{"compound": "Mg5S3Se2", "space_group": "Cm", "system": "+2.4% biaxial strain in the (001) plane, other dimensions held", "method": "r2SCAN meta-GGA", "lowest Γ-point phonon frequency excluding acoustic modes (imaginary reported as negative) [cm⁻¹]": 75.39, "mean electronic dielectric constant ε∞": 3.959, "direction-averaged n(0)": 1.990}
{"compound": "zinc-blende SiGe", "space_group": "F-43m", "system": "C on Si's site next to interstitial H, an ordered alloy", "method": "HSE06 hybrid DFT", "remark": "C_Si–H_i(+1) can rearrange into a lower defect; C_Si–H_i can rearrange into a lower defect; C_Si(0) can rearrange into a lower defect", "binding energy Eb ((C_Si-H_i)⁺¹ from C_Si⁰ + H_i⁺¹, isolated defects minus complex) [eV]": 0.85}
{"compound": "aluminum molybdenum oxide Al2MoO6", "space_group": "P42/mnm", "method": "r2SCAN meta-GGA", "nearest-neighbour Al–O distance [Å]": 1.87, "nearest-neighbour Mo–O distance [Å]": 1.90}
{"compound": "Cs-Ga compound CsGa3", "space_group": "I-4m2", "method": "r2SCAN meta-GGA", "averaged Cs self-IFC [N/m]": 41, "averaged Ga self-IFC [N/m]": 87}
{"compound": "KAcMnWO6", "space_group": "Pc", "method": "HSE06 hybrid DFT", "largest local moment [μ_B]": 4.21, "magnetization [T]": 0.00, "ferromagnetic stabilization energy relative to the lowest competing magnetic order [meV per magnetic atom]": -8}
{"compound": "copper chromium titanium selenide Cu2Cr3TiSe8", "space_group": "R-3m", "method": "r2SCAN meta-GGA", "magnetic moment at the Cu site [μ_B]": -0.09, "magnetic moment at the Cr site [μ_B]": 2.89, "magnetic moment at the Ti site [μ_B]": 0.06}
{"compound": "cerium magnesium silicide Ce6Mg23Si", "space_group": "Fm-3m", "method": "r2SCAN meta-GGA", "shear modulus G [GPa]": 24, "E-modulus [GPa]": 59}
{"compound": "ZnSnSbAs", "space_group": "I212121", "method": "r2SCAN+rVV10", "Sb rms displacement from equilibrium along a, ⟨u_a²⟩^(1/2), at 298 K [Å]": 0.108, "b-axis RMS displacement of Sb at 298 K [Å]": 0.106, "root-mean-square displacement of antimony along the c axis at 298 K [Å]": 0.103, "As rms displacement from equilibrium along a, ⟨u_a²⟩^(1/2), at 298 K [Å]": 0.103, "b-axis RMS displacement of As at 298 K [Å]": 0.103, "root-mean-square displacement of arsenic along the c axis at 298 K [Å]": 0.106}
{"compound": "Li2VPN4", "space_group": "I-4", "method": "r2SCAN shifted to the HSE06 gap", "ordinary index no at 589 nm (E ⊥ c)": 2.50, "refractive index along the c axis at 589 nm": 2.58}
{"compound": "calcium bismuth tin oxide CaBi2SnO6", "space_group": "R3", "method": "SCAN+rVV10", "me* [m_0]": 1.02}
{"compound": "strontium tin iodide Sr2SnI6", "space_group": "C2/m", "system": "2D sheet, 1L nanosheet", "method": "r2SCAN+rVV10", "surface electron affinity χ [eV]": 3.54}
{"compound": "strontium bismuth manganese oxide SrBiMn2O6", "space_group": "I4mm", "method": "HSE06 hybrid DFT", "calculated bandgap [eV]": 0.00}